Simulation summary

Within DFT (r2SCAN), Y4Ir2Ag [#166] is found to have a hyperbolic bandwidth of 0.00 eV and an average interband contribution to Im(ε) in the 800–2500 nm range of 21.
Ca2Ag3AuAl4 [#115] was studied in DFT (r2SCAN), where its hyperbolic bandwidth equals 0.00 eV and its average interband contribution to Im(ε) in the 800–2500 nm range equals 37.
LaInSb2 [#123] was studied in r2SCAN+rVV10, where its hyperbolic bandwidth equals 0.00 eV and its average interband contribution to Im(ε) in the 800–2500 nm range equals 40.
Within DFT (r2SCAN), Mg2Zn [#140] is found to have a hyperbolic bandwidth of 0.00 eV and an average interband contribution to Im(ε) in the 800–2500 nm range of 61.
Sc5Pt4In [#123] was studied in DFT (r2SCAN), where its hyperbolic bandwidth equals 0.00 eV and its average interband contribution to Im(ε) in the 800–2500 nm range equals 17.
SrPt2Al2 [#139] was studied in DFT (r2SCAN), where its hyperbolic bandwidth equals 0.00 eV and its average interband contribution to Im(ε) in the 800–2500 nm range equals 33.
Within DFT (r2SCAN), ordered ZrGa1.5Al1.5 [#47] is found to have a hyperbolic bandwidth of 0.00 eV and an average interband contribution to Im(ε) in the 800–2500 nm range of 35.
Ba2Ir3PdSn4 [#115] was studied in DFT (r2SCAN), where its hyperbolic bandwidth equals 0.00 eV and its average interband contribution to Im(ε) in the 800–2500 nm range equals 37.
La4Ni2Ru [#122] was studied in DFT (r2SCAN), where its hyperbolic bandwidth equals 0.00 eV and its average interband contribution to Im(ε) in the 800–2500 nm range equals 46.
NiPt2O6 [P-31m] was studied in r2SCAN+U, where its hyperbolic bandwidth equals 0.09 eV and its average interband contribution to Im(ε) in the 800–2500 nm range equals 9.0.
Within DFT (r2SCAN), LaYNi2Ge2 [P-3m1] is found to have a hyperbolic bandwidth of 0.00 eV and an average interband contribution to Im(ε) in the 800–2500 nm range of 35.
Zr4ZnGa [#97] was studied in DFT (r2SCAN), where its hyperbolic bandwidth equals 0.00 eV and its average interband contribution to Im(ε) in the 800–2500 nm range equals 50.
Sr2Rh5B2 [#166] was studied in DFT (r2SCAN), where its hyperbolic bandwidth equals 0.00 eV and its average interband contribution to Im(ε) in the 800–2500 nm range equals 38.
Within DFT (r2SCAN), PdZnAl3 [#64] is found to have a hyperbolic bandwidth of 0.00 eV and an average interband contribution to Im(ε) in the 800–2500 nm range of 51.
GaAl4 [I4/mmm] was studied in DFT (r2SCAN), where its hyperbolic bandwidth equals 0.00 eV and its average interband contribution to Im(ε) in the 800–2500 nm range equals 57.
Within r2SCAN+rVV10, La8As3Te4Se [R-3m] is found to have a hyperbolic bandwidth of 0.00 eV and an average interband contribution to Im(ε) in the 800–2500 nm range of 8.8.
Li2TaO3 [#71] was studied in DFT (r2SCAN), where its hyperbolic bandwidth equals 2.20 eV and its average interband contribution to Im(ε) in the 800–2500 nm range equals 0.15.
Ca5InSn4 [P4/mmm] was studied in DFT (r2SCAN), where its hyperbolic bandwidth equals 0.00 eV and its average interband contribution to Im(ε) in the 800–2500 nm range equals 27.
Within DFT (r2SCAN), Y2AuZn3Ga4 [P-4m2] is found to have a hyperbolic bandwidth of 0.00 eV and an average interband contribution to Im(ε) in the 800–2500 nm range of 34.
BaPd3Si2 [#12] was studied in DFT (r2SCAN), where its hyperbolic bandwidth equals 0.00 eV and its average interband contribution to Im(ε) in the 800–2500 nm range equals 43.
Within DFT (r2SCAN), Li5Hg4Pb [#123] is found to have a hyperbolic bandwidth of 0.00 eV and an average interband contribution to Im(ε) in the 800–2500 nm range of 41.
Within DFT (r2SCAN), MgAgZn [#187] is found to have a hyperbolic bandwidth of 0.00 eV and an average interband contribution to Im(ε) in the 800–2500 nm range of 43.
Within DFT (r2SCAN), LaMgZn11 [#12] is found to have a hyperbolic bandwidth of 0.00 eV and an average interband contribution to Im(ε) in the 800–2500 nm range of 53.
Within DFT (r2SCAN), LaY3 [P-6m2] is found to have a hyperbolic bandwidth of 0.00 eV and an average interband contribution to Im(ε) in the 800–2500 nm range of 32.
Within DFT (r2SCAN), CaMg3Zn8 [#156] is found to have a hyperbolic bandwidth of 0.00 eV and an average interband contribution to Im(ε) in the 800–2500 nm range of 72.
Within DFT (r2SCAN), FeNi5Al4 [#123] is found to have a hyperbolic bandwidth of 0.00 eV and an average interband contribution to Im(ε) in the 800–2500 nm range of 21.
Within DFT (r2SCAN), LaGa2Al [#40] is found to have a hyperbolic bandwidth of 0.00 eV and an average interband contribution to Im(ε) in the 800–2500 nm range of 40.
Within DFT (r2SCAN), ordered Cu3Ge0.5Si0.5 [#123] is found to have a hyperbolic bandwidth of 0.00 eV and an average interband contribution to Im(ε) in the 800–2500 nm range of 25.
Within DFT (r2SCAN), Ti4CuZn5 [#123] is found to have a hyperbolic bandwidth of 0.00 eV and an average interband contribution to Im(ε) in the 800–2500 nm range of 29.
Within DFT (r2SCAN), Mg3InGa8 [#156] is found to have a hyperbolic bandwidth of 0.00 eV and an average interband contribution to Im(ε) in the 800–2500 nm range of 109.
Within DFT (r2SCAN), Sr2Ni3PdSn4 [#115] is found to have a hyperbolic bandwidth of 0.00 eV and an average interband contribution to Im(ε) in the 800–2500 nm range of 38.
Within DFT (r2SCAN), Mg8RuAg2 [#71] is found to have a hyperbolic bandwidth of 0.00 eV and an average interband contribution to Im(ε) in the 800–2500 nm range of 40.